First-principles data

With DFT-r2SCAN, we obtain for Ga8Ge (Fmmm) a free-carrier plasma frequency of 9.24 eV, a vF,rms of 12.6 ×10⁵ m/s, a ρ0λ product of 7.70 ×10⁻¹⁶ Ω m², an ωp,min of 8.73 eV, a Drude plasma energy (maximum over directions) of 9.64 eV and a ρ0λ along the best axis of 7.03 ×10⁻¹⁶ Ω m².
With DFT-r2SCAN, we obtain for Pt2Te (P63/mmc) a phonon free energy at 50 K of 20 meV atom⁻¹, a phonon free energy at 100 K of 14 meV atom⁻¹, a phonon free energy at 200 K of -12 meV atom⁻¹, a phonon free energy at 298 K of -51 meV atom⁻¹, a phonon free energy at 600 K of -212 meV atom⁻¹ and a phonon free energy at 1000 K of -486 meV atom⁻¹.
Calculations on HfMn2Pt9 (P4/mmm) with DFT-r2SCAN yield an electric field gradient asymmetry η at the hafnium nucleus of 0.00, an electric field gradient Vzz at Mn of 0.04 ×10²¹ V/m² and an electric field gradient asymmetry η at the manganese nucleus of 0.00.
Calculations on Mg3PtAu2Ga3 (P-62m) with DFT-r2SCAN yield an absolute value of the nuclear quadrupole coupling constant of gallium of 14.3 MHz and a highest zero-field quadrupole resonance frequency of the Ga nuclei of 7.59 MHz.
With DFT-r2SCAN, we obtain for Au3Pt (P4/mmm) a bulk modulus K of 178 GPa.
Calculations on NbO4V (P2/c) with r2SCAN+U yield a Nb-projected ⟨ωph⟩ of 242 1/cm, a V-projected ⟨ωph⟩ of 281 1/cm and an O-projected ⟨ωph⟩ of 445 1/cm.
Calculations on GeSiS3 (P21/c) with r2SCAN with the gap of HSE06, with independent particles yield an extinction coefficient k of the film at 193 nm of 1.72 and a film refractive index at 193 nm of 2.55.
With HSE06 with spin-orbit coupling where it matters, at 300 K, we obtain for Ag2HfTe3 (C2/m) (carriers: electrons) an n-type DOS effective mass md* at the HSE06 level of 1.83 m₀.